Simulation summary

Pd3IrFe4 (P4/mmm, tetragonal)
functional: PET-OMat-S (machine-learned potential)
cell volume V: 109.1 Å³
number of formula units Z: 1

Ge2SSe (Amm2, orthorhombic)
functional: rVV10
cell volume V: 183.5 Å³
number of formula units Z: 2
volume per atom: 22.94 Å³

TiTaCN (R-3m)
functional: r2SCAN+SOC
cell volume V (hexagonal axes): 249.8 Å³
number of formula units Z: 6

TlAgGeF6 (P312, trigonal)
functional: PBEsol
cell volume V (9 atoms): 161.4 Å³

Mg5O6H2 (P-3m1, trigonal)
functional: r2SCAN+rVV10
cell volume V (13 atoms): 113.5 Å³

AlB2N3 (P6_3/m, hexagonal)
functional: r2SCAN+rVV10
cell volume V: 123.8 Å³
number of formula units Z: 2

Zr4N (Cmce, orthorhombic)
functional: PBEsol
cell volume V (Z = 4): 376.1 Å³

PbZr3O (Cmcm, orthorhombic)
functional: r2SCAN
cell volume V: 373.2 Å³
number of atoms in the cell: 20

Co7Fe (Fm-3m, cubic)
functional: LAK
cell volume V (Z = 4): 373.8 Å³

titanium(IV) oxide (P6_422, hexagonal)
functional: rigid-ion Morse (force field)
cell volume V (Z = 3): 172.7 Å³

BiSbI (Cm, monoclinic)
functional: PBE+D3(BJ)
cell volume V: 831.0 Å³
number of atoms in the cell: 24
volume per atom: 34.62 Å³

In2La2Ge2O (I4/mmm, tetragonal)
functional: SevenNet-0 (machine-learned potential)
cell volume V (14 atoms): 341.6 Å³

WIn2O3 (Pmmm, orthorhombic)
functional: r2SCAN
cell volume V (6 atoms): 100.3 Å³

Ta2WC2Si (I4mm)
functional: MACE-MPA-0 (machine-learned potential)
cell volume V (Z = 2): 160.2 Å³
volume per atom: 13.35 Å³

Pt8Zr (C2/m, monoclinic)
functional: GFN1-xTB (tight binding)
cell volume V (Z = 2): 324.2 Å³

RhV (Pm-3m, cubic)
functional: HSE06
cell volume V (2 atoms): 28.28 Å³